Computed values

r2SCAN gives Hf3Fe4P4 in Immm a Hf 5d orbital occupancy per atom of 3.3, a Hf 5d-band center vs. E_F (occupied states) of -3.70 eV, a Fe 3d orbital occupancy per atom of 6.8, a Fe 3d-band center vs. E_F (occupied states) of -2.76 eV, a P 3p orbital occupancy per atom of 3.8 and a P 3p-band center vs. E_F (occupied states) of -5.26 eV.

r2SCAN predicts that intermetallic ScHfRuIr in No. 216 has a ΔH_f of -0.99 eV atom⁻¹.